First-principles data

- ZrTi2Cu2Zn2 in C2/m: r²SCAN principal component of the electric field gradient at the zirconium site -3.03 ×10²¹ V/m², Zr quadrupolar asymmetry parameter η_Q 0.27, absolute value of the nuclear quadrupole coupling constant of zirconium 12.9 MHz, highest NQR transition frequency for Zr 3.81 MHz, principal component of the electric field gradient at the titanium site -0.58 ×10²¹ V/m², Ti quadrupolar asymmetry parameter η_Q 0.99
- MgRh2Al10 in Cmcm: r²SCAN principal component of the electric field gradient at the magnesium site -0.65 ×10²¹ V/m², Mg quadrupolar asymmetry parameter η_Q 0.47, absolute value of the nuclear quadrupole coupling constant of magnesium 3.12 MHz, highest NQR transition frequency for Mg 0.901 MHz, principal component of the electric field gradient at the rhodium site 1.58 ×10²¹ V/m², Rh quadrupolar asymmetry parameter η_Q 0.07